Q: What does r2SCAN meta-GGA give for VRu2Ir (space group Amm2)?
A: The V–Ru nearest-neighbor distance is 2.63 angstrom and the V–Ir nearest-neighbor distance is 2.64 angstrom.

Q: What does rev-vdW-DF2 give for RePt8 (space group I4/mmm)?
A: The atomic volume is 15.3 A^3/atom.

Task: estimate the r2SCAN meta-GGA result for RaF4 (space group R-3m).
Answer: E_hull 0.0 meV/atom, cohesive energy per atom 3.48 eV/atom, volumetric mass density 6.65 g cm⁻³ and formation energy E_f calculated with spin–orbit coupling (SOC) -2.479 eV/atom

Q: What does optPBE-vdW give for Cd2Zn3S4Se (space group Imm2) (remark: doubtful: it includes the strain energy of another functional's geometry)?
A: The formation energy from the elements is -0.79 eV/atom.

Q: What does r2SCAN+rVV10 give for UHfS4 (space group Imma)?
A: The formation energy from the elements is -1.73 eV/atom.

Q: What does r2SCAN+rVV10 give for C49 ZrSi2 (010) on top of orthorhombic PbZrO3 (001)?
A: The shortest nearest-neighbour distance across the interface is 2.20 angstrom and the interfacial dipole shift is 1.36 eV.

Q: What does HSE06 hybrid DFT give for Mn-site Ag (Ag(Mn)) in MnGaGe (space group P4/nmm) (substituted fraction x = 1/8)?
A: The density of states within about 0.4 eV of the Fermi energy is 0.279 states/eV per atom, the spin polarization P close to the Fermi level is -3.51 % and the largest local spin magnetic moment μ_spin is 4.110 μB.

Task: estimate the r2SCAN meta-GGA result for Mg2ScNbO6 (space group R3) (temperature: 300 K).
Answer: cubic anharmonic force as a percentage of the harmonic force at classical thermal displacements 15, percentage contribution of four-phonon processes to the scattering of heat-carrying phonons 3 and coherence contribution to lattice thermal conductivity in percent 5